DFT results

When Hf2ZrRu3 (space group P-3m1) is calculated with r²SCAN, the reflectance (450 nm) is 47 %, the reflectance (550 nm) is 50 %, the reflectance (633 nm) is 53 % and the reflectance (650 nm) is 54 %.

We ran r²SCAN on Rh3Pt3B2 (space group Cmcm) and found that its reflectance (450 nm) is 57 %, its reflectance (550 nm) is 64 %, its reflectance (633 nm) is 69 % and its reflectance (650 nm) is 69 %.

We ran r²SCAN on LaMgCu2Zn2 (space group P-3m1) and found that its reflectance (450 nm) is 54 %, its reflectance (550 nm) is 54 %, its reflectance (633 nm) is 62 % and its reflectance (650 nm) is 64 %.

We ran r²SCAN on Mg2Pt2Ge (space group C2/c) and found that its reflectance (450 nm) is 49 %, its reflectance (550 nm) is 53 %, its reflectance (633 nm) is 57 % and its reflectance (650 nm) is 57 %.

When Ba2InO4 (space group I4/mmm) is calculated with r²SCAN, the reflectance (450 nm) is 13 %, the reflectance (550 nm) is 9 %, the reflectance (633 nm) is 19 % and the reflectance (650 nm) is 20 %.

When SrInGa (space group C2/m) is calculated with r²SCAN, the reflectance (450 nm) is 62 %, the reflectance (550 nm) is 63 %, the reflectance (633 nm) is 56 % and the reflectance (650 nm) is 56 %.

We ran r²SCAN on LaGa (space group Pm-3m) and found that its reflectance (450 nm) is 62 %, its reflectance (550 nm) is 65 %, its reflectance (633 nm) is 58 % and its reflectance (650 nm) is 59 %.

When Zr6P2N (space group C2/m) is calculated with r²SCAN, the reflectance (450 nm) is 51 %, the reflectance (550 nm) is 52 %, the reflectance (633 nm) is 52 % and the reflectance (650 nm) is 52 %.

We ran r²SCAN on Sc2ZrRh4Zn (space group R-3m) and found that its reflectance (450 nm) is 39 %, its reflectance (550 nm) is 39 %, its reflectance (633 nm) is 49 % and its reflectance (650 nm) is 50 %.

When BiPt4Te8 (space group R-3m) is calculated with r2SCAN+rVV10, the reflectance (450 nm) is 53 %, the reflectance (550 nm) is 56 %, the reflectance (633 nm) is 57 % and the reflectance (650 nm) is 57 %.

We ran r²SCAN on Zr6N5 (space group C2/m) and found that its reflectance (450 nm) is 65 %, its reflectance (550 nm) is 69 %, its reflectance (633 nm) is 70 % and its reflectance (650 nm) is 69 %.

When Pd6PtGa2 (space group Fmmm) is calculated with r²SCAN, the reflectance (450 nm) is 55 %, the reflectance (550 nm) is 59 %, the reflectance (633 nm) is 64 % and the reflectance (650 nm) is 65 %.

When AuAsTe4 (space group C2/m) is calculated with r2SCAN+rVV10, the reflectance (450 nm) is 80 %, the reflectance (550 nm) is 83 %, the reflectance (633 nm) is 88 % and the reflectance (650 nm) is 88 %.

When Sc2HfCo3 (space group P4/mmm) is calculated with r²SCAN, the reflectance (450 nm) is 50 %, the reflectance (550 nm) is 45 %, the reflectance (633 nm) is 42 % and the reflectance (650 nm) is 42 %.

When LaMgAu4In2 (space group R-3m) is calculated with r²SCAN, the reflectance (450 nm) is 60 %, the reflectance (550 nm) is 63 %, the reflectance (633 nm) is 66 % and the reflectance (650 nm) is 67 %.

We ran r²SCAN on ScTiNi4 (space group F-43m) and found that its reflectance (450 nm) is 56 %, its reflectance (550 nm) is 61 %, its reflectance (633 nm) is 75 % and its reflectance (650 nm) is 75 %.

We ran r²SCAN on Zr4SiC2P (space group P-6m2) and found that its reflectance (450 nm) is 43 %, its reflectance (550 nm) is 48 %, its reflectance (633 nm) is 57 % and its reflectance (650 nm) is 59 %.

When CuAu8In2 (space group C2/m) is calculated with r²SCAN, the reflectance (450 nm) is 60 %, the reflectance (550 nm) is 66 %, the reflectance (633 nm) is 75 % and the reflectance (650 nm) is 77 %.

When ThOsSi3 (space group I4mm) is calculated with r²SCAN, the reflectance (450 nm) is 51 %, the reflectance (550 nm) is 52 %, the reflectance (633 nm) is 54 % and the reflectance (650 nm) is 53 %.

When Y10Ge3Sb3 (space group P-62m) is calculated with r²SCAN, the reflectance (450 nm) is 43 %, the reflectance (550 nm) is 40 %, the reflectance (633 nm) is 45 % and the reflectance (650 nm) is 45 %.

When MgInSn4 (space group C2/m) is calculated with r²SCAN, the reflectance (450 nm) is 80 %, the reflectance (550 nm) is 81 %, the reflectance (633 nm) is 82 % and the reflectance (650 nm) is 82 %.

When SrPb3 (space group Pm-3m) is calculated with r²SCAN, the reflectance (450 nm) is 80 %, the reflectance (550 nm) is 81 %, the reflectance (633 nm) is 84 % and the reflectance (650 nm) is 84 %.

We ran r²SCAN on LaCoAsN (space group P4/nmm) and found that its reflectance (450 nm) is 36 %, its reflectance (550 nm) is 35 %, its reflectance (633 nm) is 31 % and its reflectance (650 nm) is 30 %.

We ran r²SCAN on Sr4Mg3Ag (space group P4/mmm) and found that its reflectance (450 nm) is 60 %, its reflectance (550 nm) is 54 %, its reflectance (633 nm) is 45 % and its reflectance (650 nm) is 44 %.